r²SCAN gives AcH6Rh (R-3m) (-2% biaxial strain in the (0001) plane) a lowest zone-center optical phonon frequency (negative if imaginary) of 90.50 1/cm. GFN1-xTB (tight binding) predicts that S2Se3TeW3 (Cm) (remark: doubtful: it relaxed to a cell whose proportions differ from the given one's by over 8%) has a harmonic mean of the directional hole effective masses of 0.540 m_0.